DFT results

Q: What does r2SCAN + SOC give for 2H-copper gallium oxide (remark: The undoped crystal's own electrons and holes change the coefficient by 10 μV/K or more up to 10¹⁸ per cm³ at 900 K, and the second set's often at heavier doping and lower temperature too. Those values hang on the gap, and on giving electrons and holes the same relaxation time. r2SCAN usually makes a gap too narrow. HSE06 gives these bands a gap of 2.44 eV)?
A: The undoped thermopower at 900 K with ∇T along a is -282 uV/K and the Seebeck coefficient along c at zero doping and T = 900 K is -642 uV/K.

Q: What does r2SCAN give for Au4La3Sr3 (Amm2)?
A: The N(EF) is 0.76 per eV per atom.